r2SCAN+U predicts that rhombohedral NiRbPO4 in R-3 has a net magnetic moment of 0.00 μB per atom.